Computed values

PBEsol run on Mn₃Sn in Fm3̄m (remark: not the ground state) finished: cell volume (16 atoms) = 219.1 Å³
r²SCANh run on Cd7PbSi8As4P12 in P1 finished: cell volume (Z = 1) = 708.5 Å³
r²SCAN run on YZrCu₂ in Amm2 finished: cell volume = 154.6 Å³, number of formula units Z = 2
r²SCAN+rVV10 run on Tl₄Te₂SeS in Pmc2₁ finished: cell volume = 484.6 Å³, number of formula units Z = 2
r²SCAN run on YCuO3 in R-3c finished: cell volume (hexagonal axes) = 318.9 Å³, number of atoms in the cell = 30, volume per atom = 10.63 Å³
r²SCAN run on MgY4Se7 in Cm finished: cell volume (24 atoms) = 605.3 Å³
r²SCAN+rVV10 run on Cu₂GaSe₂I in P4̄m2 finished: cell volume = 277.6 Å³, number of formula units Z = 2, volume per atom = 23.13 Å³
LDA run on Nb₄GeC₃ in P4̄3m finished: cell volume (Z = 1) = 125.4 Å³
PBEsol run on La₄Si₃GeO₁₄ in Pm finished: cell volume = 327.1 Å³, number of formula units Z = 1, volume per atom = 14.87 Å³
LDA run on CaSr₂InO in P4/mmm finished: cell volume = 123.2 Å³, number of formula units Z = 1
r²SCAN run on Lu₁₅IrO₂₄ in R3̄ finished: cell volume (hexagonal axes, Z = 3) = 1663 Å³
MS1 run on SrZnO₂ (strontium zincate) in Cmcm finished: cell volume = 225.6 Å³, number of formula units Z = 4